First-principles data

| Compound | Space group | Functional | Result |
|---|---|---|---|
| N2 Si1 Sr1 | Cmce | r2SCAN shifted to the HSE06 gap | refractive index in the long-wavelength limit 2.07; ε_inf 4.28; refractive index at 589 nm 2.12; static electronic birefringence 0.015; 589 nm birefringence 0.014; Abbe number 31 |
| Ba5 O21 Y8 Zn4 | I4/m | r2SCAN shifted to the HSE06 gap | refractive index in the long-wavelength limit 1.97; ε_inf 3.89; refractive index at 589 nm 2.01; static electronic birefringence 0.011; 589 nm birefringence 0.012; Abbe number 42 |
| Cs1 O3 Rb1 Ti1 | C2/c | r2SCAN shifted to the HSE06 gap | refractive index in the long-wavelength limit 1.82; ε_inf 3.32; refractive index at 589 nm 1.85; static electronic birefringence 0.091; 589 nm birefringence 0.097; Abbe number 35 |
| Eu1 Hg1 Na1 Sb1 | F4̄3m | r2SCAN+rVV10 shifted to the HSE06 gap | refractive index in the long-wavelength limit 4.86; ε_inf 23.6; refractive index at 589 nm 5.63; absorption threshold for vertical transitions at α = 1 μm⁻¹ 0.81 eV; computed absorption onset relative to the band gap 0.05 eV; absorption threshold for vertical transitions at α = 10 μm⁻¹ 0.89 eV |
| Fe1 O1 Se1 Sr1 | Pnma | r2SCAN shifted to the HSE06 gap | refractive index in the long-wavelength limit 2.19; ε_inf 4.79; refractive index at 589 nm 2.32; static electronic birefringence 0.160; 589 nm birefringence 0.227; Abbe number 8.7 |
| Ba2ScF8 | C2/m | r2SCAN shifted to the HSE06 gap | refractive index in the long-wavelength limit 1.63; ε_inf 2.66; refractive index at 589 nm 1.88; static electronic birefringence 0.131; 589 nm birefringence 0.092; absorption threshold for vertical transitions at α = 1 μm⁻¹ 2.14 eV |
| Br6 In5 K1 | C2/m | r2SCAN+rVV10 shifted to the HSE06 gap | refractive index in the long-wavelength limit 2.30; ε_inf 5.30; refractive index at 589 nm 2.61; static electronic birefringence 0.010; 589 nm birefringence 0.028; absorption threshold for vertical transitions at α = 1 μm⁻¹ 2.19 eV |
| Sr3Ti2VO9 | C2/m | r2SCAN+U shifted to the HSE06 gap | refractive index in the long-wavelength limit 2.23; ε_inf 4.96; refractive index at 589 nm 2.32; static electronic birefringence 0.036; 589 nm birefringence 0.038; absorption threshold for vertical transitions at α = 1 μm⁻¹ 3.60 eV |
| Ba1 Cs2 O12 P4 | I4̄ | r2SCAN shifted to the HSE06 gap | refractive index in the long-wavelength limit 1.55; ε_inf 2.41; refractive index at 589 nm 1.56; static electronic birefringence 0.017; 589 nm birefringence 0.018; Abbe number 76 |
| C₂₀H₂₀CoN₂O₈ | P1̄ | r2SCAN+rVV10 shifted to the HSE06 gap | refractive index in the long-wavelength limit 1.80; ε_inf 3.23; refractive index at 589 nm 1.87; static electronic birefringence 0.326; 589 nm birefringence 0.448; absorption threshold for vertical transitions at α = 1 μm⁻¹ 2.65 eV |
| Fr2NpCl6 | Fm-3m | r2SCAN+rVV10 shifted to the HSE06 gap | refractive index in the long-wavelength limit 1.73; ε_inf 2.99; refractive index at 589 nm 1.75; Abbe number 41; absorption threshold for vertical transitions at α = 1 μm⁻¹ 3.83 eV; computed absorption onset relative to the band gap 0.16 eV |
| Cu1 Li1 Pa1 S3 | P2₁/m | r2SCAN shifted to the HSE06 gap | refractive index in the long-wavelength limit 3.39; ε_inf 11.5; refractive index at 589 nm 2.99; static electronic birefringence 1.423; 589 nm birefringence 1.029; absorption threshold for vertical transitions at α = 1 μm⁻¹ 0.83 eV |